compound	symmetry	case	theory	remark	result
Fr2BiInI6	Fm-3m	-	r2SCAN+rVV10	-	⟨q_Bader⟩(Fr) 0.87 e; ⟨q_Bader⟩(Bi) 1.07 e; ⟨q_Bader⟩(In) 0.72 e; ⟨q_Bader⟩(I) -0.59 e
Cu2CdGeTe4(110) with a SmRh(110) overlayer	-	-	r2SCAN+rVV10	this method failed a lab check: work of separation	work per unit area to separate the interface into two free surfaces 1.90 J/m2
InMgSr3	Cmcm	-	r2SCAN meta-GGA	-	mean Bader atomic volume of strontium 28.0 Å^3; mean Bader atomic volume of magnesium 49.3 Å^3; mean Bader atomic volume of indium 60.7 Å^3
ZnLuAsO	R-3m	-	HSE06 hybrid DFT	-	volume per atom 16.9 Å^3/atom
Ti4Ba3O9(100)	C2	top layer Ba, then Ti, from the bulk band edges	r2SCAN+U	-	E_vac − E_VBM 2.34 eV
α-quartz silicon(IV) oxide	P3221	Na-Ga pair (Na_i–Ga_Si)	HSE06 hybrid DFT	-	net spin moment at charge +1 1 μ_B; net spin moment at charge 0 0 μ_B
Al3Pd2NiHf3	P-62m	-	r2SCAN meta-GGA	-	principal component of the electric field gradient at the aluminum site -0.80 ×10²¹ V/m²; η_Q(Al) 0.93; magnitude of the Al quadrupole coupling constant 2.83 MHz; highest Al NQR frequency 0.757 MHz
Ti2SrSb2O	P4/mmm	-	r2SCAN meta-GGA	-	volumetric mass density 5.53 g/cm^3; formation energy with respect to competing phases -9 meV/atom; E_coh per atom 4.71 eV/atom; density of states at the Fermi level 0.10 per eV per atom
ordered Zn2Ga2.5Al0.5	P-1	-	r2SCAN meta-GGA	-	C44 19.5 GPa; C55 28.9 GPa; C66 27.3 GPa; C14 -0.8 GPa; C15 13.0 GPa; C16 -1.5 GPa
RuSrF6	C2	-	r2SCAN meta-GGA	-	mean Bader atomic volume of strontium 16.9 Å^3; mean Bader atomic volume of ruthenium 10.5 Å^3; mean Bader atomic volume of fluorine 15.5 Å^3
PuAl2Sr3O9	P-3m1	-	r2SCAN meta-GGA	-	E_f -3.14 eV/atom
CuPd3Mg4GeSb3	R3m	-	r2SCAN+rVV10, for the best-conducting or the mean polarisation	-	lowest plasmon resonance energy (max-conductivity or avg. polarization) 2.14 eV
ZnAl2Te2Se2	C2	at 300 K	r2SCAN+rVV10	-	frequency at 50% cumulative lattice thermal conductivity for 100 nm grains 49 cm-1; frequency at 90% cumulative lattice thermal conductivity for 100 nm grains 98 cm-1
NaBiSeTe	R3m	-	DFT (PBEsol)	-	volume per atom 29.1 Å^3/atom
P_Si at the C49-TiSi2(010)/Si(001) interface	-	1.69 x 10^14 cm^-2	r2SCAN meta-GGA	an idealized interface; this method failed its lab check	Schottky barrier height for electrons 0.46 eV; barrier height for hole injection from the contact 0.32 eV
Zn4BeS5	R3m	-	mBEEF	doubtful: it includes the strain energy of another functional's geometry	E_f -0.92 eV/atom